Computed values

Task: estimate the r2SCAN+U+rVV10 result for rubidium silver nickel chloride (Rb$_3$Ag$_2$NiCl$_8$) [No. 164].
Answer: ΔE$_f$ -1.32 eV atom⁻¹

Task: estimate the DFT-r2SCAN result for CK$_3$MgO$_7$P [No. 59].
Answer: ΔE$_f$ -2.37 eV atom⁻¹